Calculated properties

With PBE+rVV10L, we obtain for hcp Mg (P63/mmc) (+3% biaxial strain in the (10-10) plane) (remark: doubtful) a mean carrier speed at the Fermi energy of 9.633 10⁵ m/s and a strain energy per atom of 4.394 meV atom⁻¹.